{"compound": "InAsO4·H2O", "space_group": "P-1", "method": "r2SCAN", "strongest infrared line [cm-1]": 3385, "strongest infrared line's intensity [km/mol]": 2088, "total infrared intensity [km/mol]": 7446, "highest polar longitudinal frequency [cm-1]": 3435}
{"compound": "colquiriite-type LiCaCrF6", "method": "r2SCAN+U and HSE06", "strongest infrared line [cm-1]": 514, "strongest infrared line's intensity [km/mol]": 745, "total infrared intensity [km/mol]": 2751, "highest polar longitudinal frequency [cm-1]": 651}
{"compound": "Ga2Se2S", "space_group": "Cc", "method": "r2SCAN", "strongest infrared line [cm-1]": 314, "strongest infrared line's intensity [km/mol]": 277, "total infrared intensity [km/mol]": 1300, "highest polar longitudinal frequency [cm-1]": 349}
{"compound": "WN2", "space_group": "Fd-3m", "method": "r2SCAN", "strongest infrared line [cm-1]": 648, "strongest infrared line's intensity [km/mol]": 29085, "total infrared intensity [km/mol]": 29118, "highest polar longitudinal frequency [cm-1]": 1076}
{"compound": "CsHgBr3", "space_group": "P3121", "method": "r2SCAN+rVV10 and r2SCAN", "strongest infrared line [cm-1]": 48, "strongest infrared line's intensity [km/mol]": 63.1, "total infrared intensity [km/mol]": 369, "highest polar longitudinal frequency [cm-1]": 219}
{"compound": "La2Si2O7", "space_group": "C2/m", "method": "r2SCAN", "strongest infrared line [cm-1]": 889, "strongest infrared line's intensity [km/mol]": 2298, "total infrared intensity [km/mol]": 9923, "highest polar longitudinal frequency [cm-1]": 1080}
{"compound": "CaZrO3", "space_group": "R-3", "method": "r2SCAN", "strongest infrared line [cm-1]": 296, "strongest infrared line's intensity [km/mol]": 1788, "total infrared intensity [km/mol]": 4783, "highest polar longitudinal frequency [cm-1]": 695}
{"compound": "CdGa4As4Se", "space_group": "R3m", "method": "r2SCAN", "strongest infrared line [cm-1]": 261, "strongest infrared line's intensity [km/mol]": 847, "total infrared intensity [km/mol]": 1934, "highest polar longitudinal frequency [cm-1]": 280}
{"compound": "Cs3MgH5", "space_group": "I4/mcm", "method": "r2SCAN", "strongest infrared line [cm-1]": 541, "strongest infrared line's intensity [km/mol]": 5113, "total infrared intensity [km/mol]": 13518, "highest polar longitudinal frequency [cm-1]": 1266}
{"compound": "Sr3CrSbO7", "space_group": "I4mm", "method": "r2SCAN+U and HSE06", "strongest infrared line [cm-1]": 542, "strongest infrared line's intensity [km/mol]": 1551, "total infrared intensity [km/mol]": 9401, "highest polar longitudinal frequency [cm-1]": 813}
{"compound": "Hf2N2S", "space_group": "Immm", "method": "r2SCAN", "strongest infrared line [cm-1]": 426, "strongest infrared line's intensity [km/mol]": 3830, "total infrared intensity [km/mol]": 8821, "highest polar longitudinal frequency [cm-1]": 725}
{"compound": "nickel tellurite", "space_group": "Pnma", "method": "r2SCAN+U and HSE06", "strongest infrared line [cm-1]": 599, "strongest infrared line's intensity [km/mol]": 659, "total infrared intensity [km/mol]": 3756, "highest polar longitudinal frequency [cm-1]": 728}